{"formula": "K₂PuOs₃O₁₂", "sg": "No. 5", "xc": "r2SCAN meta-GGA", "energy above the ground-state hull [meV atom⁻¹]": 66, "atomization energy per atom [eV/atom]": 5.19, "D(EF) [per eV per atom]": 0.36, "Sommerfeld constant without mass enhancement [mJ/(mol K²)]": 15.1, "mass per unit volume [g/cm3]": 6.57, "DFT+SOC formation energy [eV/atom]": -1.691}
{"formula": "Mg₁₃Rh", "sg": "No. 12", "xc": "r2SCAN meta-GGA", "energy above the ground-state hull [meV atom⁻¹]": 7, "atomization energy per atom [eV/atom]": 2.09, "D(EF) [per eV per atom]": 0.30, "Sommerfeld constant without mass enhancement [mJ/(mol K²)]": 9.9, "mass per unit volume [g/cm3]": 2.35}